vacancy-ordered double perovskite Cs₂TeBr₆ in Fm-3m, mobile holes (h⁺)
functional: HSE06 + SOC
highest power factor over relaxation time (300 K): 20 ×10¹⁰ W/(m K² s)
highest power factor over relaxation time (600 K): 28 ×10¹⁰ W/(m K² s)
highest power factor over relaxation time (900 K): 31 ×10¹⁰ W/(m K² s)

tetragonal Ga₆Sn in P4/nbm
functional: r2SCAN
colour CIELAB (L*): 95
colour CIELAB (a*): 0.00
colour CIELAB (b*): 0.00
colour CIELAB (C*): 0.00

SrAl2Si2O8 in P-3c1, at 300 K
functional: r2SCAN
median free path (heat carriers): 16 nm
median speed (heat carriers): 3.1 km/s
median lifetime (heat carriers): 6.3 ps

monoclinic CsTi₂(PO₃F)₂(PO₄)F₂ in P2/c
functional: r2SCAN
electrons per atom (filled shells, Cs 5p): 6.0
band centre from the valence band top (filled shells, Cs 5p): -5.57 eV
electrons per atom (filled shells, Ti 3d): 1.9
band centre from the valence band top (filled shells, Ti 3d): -3.95 eV
electrons per atom (filled shells, P 3p): 1.0
band centre from the valence band top (filled shells, P 3p): -5.15 eV